According to r2SCAN, full-Heusler LiIrGa2 has a real permittivity ε′ at 633 nm of -5.0 and an absorptive part ε2 of the complex permittivity for 633 nm light of 5.0.
According to HSE06, Zn5Mn2Sb in I4mm (remark: not the ground state) has a magnetization M of 0.00 μB/atom.
At the r2SCAN+U level, CaLaNiO4 in I4mm (remark: metallic, and in good metals electrons carry most of the heat) shows a B/G of 1.94, a speed of sound (longitudinal) of 6.73 km s⁻¹, a vt of 3.72 km s⁻¹, an average acoustic velocity of 4.15 km s⁻¹, a θD of 534 K and a minimum lattice thermal conductivity κ_min of 1.5 W/(m K).
At the PBEsol0 level, tetragonal ordered Mg0.8Zn0.2O in I4/m shows a computed energy band gap of 5.99 eV.
According to r2SCAN with HSE06 band edges, a native Se interstitial in monoclinic gallium(III) selenide (under the most favorable growth conditions for the defect) (remark: further charges may be stable) has a formation energy ΔEf with the Fermi level at the center of the bandgap of 1.78 eV.
According to HSE06+SOC, CB electrons in monoclinic BiO2 (bismuth dioxide) in C2/c has a thermoelectric power at 300 K and a carrier density of 1e+18 cm⁻³ of -522 μV/K, a thermoelectric power at 300 K and a carrier density of 1e+19 cm⁻³ of -326 μV/K, a thermoelectric power at 300 K and a carrier density of 1e+20 cm⁻³ of -146 μV/K and a thermoelectric power at 300 K and a carrier density of 1e+21 cm⁻³ of -35 μV/K.
According to r2SCAN+U, Sr3Fe2IrO9 in C2/m has a formation energy from the elements of -2.20 eV/atom.
According to r2SCAN, Zr4Ti3VAs4 in C2/m has a formation energy from the elements of -1.09 eV/atom.
At the r2SCAN level, orthorhombic Fe3Ni3Pd2 in Pmmm shows a Drude plasma energy ħΩ_p of 6.04 eV, a Fermi velocity vF (rms) of 5.61 ×10⁵ m/s, a product of electrical resistivity ρ and carrier mean free path λ of 10.3 ×10⁻¹⁶ Ω m², a min. plasma freq. of 5.93 eV, an ωp,max of 6.20 eV and a resistivity × MFP along the best axis of 8.83 ×10⁻¹⁶ Ω m².
At the r2SCAN+rVV10 level, monoclinic KNaAuP in P21/m shows a magnitude of the Na quadrupole coupling constant of 1.62 MHz, a highest pure quadrupole resonance frequency of sodium of 0.818 MHz, a P-site Vzz of -3.46 ×10²¹ V/m² and an asymmetry parameter of the electric field gradient at P of 0.08.
At the r2SCAN level, Cu2Al2TeSe3 in C2 (remark: without LO-TO splitting) shows a highest optical phonon frequency at Γ of 359 cm⁻¹.
At the r2SCAN level, trigonal Ba2SrGa2 in P-3m1 shows an absorptive part of the interband relative permittivity at 3 eV of 5.8 and an absorptive part of the interband relative permittivity at 5 eV of 3.3.
At the HSE06 level, Al4P3Sb in I-42m (on the lattice of Ga4P3Sb) shows a computed energy band gap of 1.69 eV.
At the r2SCAN level, orthorhombic WCoP in Pnma shows an absorption cross section per unit volume of a small sphere in water from 400 to 700 nm of 10 μm²/μm³ and an absorption cross section per unit volume of a small sphere in water from 700 to 1350 nm of 4.3 μm²/μm³.
According to HSE06, orthorhombic In3PS3 in Pmn21 has a computed lowest direct bandgap of 1.78 eV and a computed fundamental gap including spin–orbit effects of 1.78 eV.
According to r2SCAN+rVV10, HfS3(001) with a Zr3AlN(021) overlayer (remark: this method failed a lab check: work of separation) has an ideal work of separation of 3.31 J/m2.